Computed values

Formula; Symmetry; Functional; Remark; Result
orthorhombic CsNa2AgO2; Fmmm; MACE-MPA-0+D3(BJ) (machine-learned potential); -; cell volume (24 atoms) 451.4 Å³
trigonal Si2Ge3C; P3m1; DFT-r2SCAN; -; "volume of the conventional unit cell (Z = 1) 108.4 Å³; volume per atom 18.07 Å³"
hexagonal MoSn2; P6222; DFT-PBE; -; "conventional cell volume 181.6 Å³; number of formula units Z 3; volume per atom 20.18 Å³"
hexagonal W5O2N6; P63/mmc; DFT-HSE06; -; "volume of the conventional unit cell 282.1 Å³; number of atoms in the cell 26"
rhombohedral InGa3Al3As7; R3m; PET-OMat-S+D3(BJ) (machine-learned potential); -; cell volume (hexagonal axes, Z = 3) 992.5 Å³
rock-salt SnTe; Fm-3m; DFT-r2SCAN; -; "cell volume 258.7 Å³; number of atoms in the cell 8"
rhombohedral TaVCo3Cu; R3m; DFT-r2SCAN; doubtful: the cells may be in different spin or electronic states, so their differences needn't come from the stated change; cell volume V (hexagonal axes, Z = 3) 216.1 Å³
NaBa4Sb3O12; Im-3m; DFT-r2SCAN; -; volume of the conventional unit cell (Z = 2) 572.0 Å³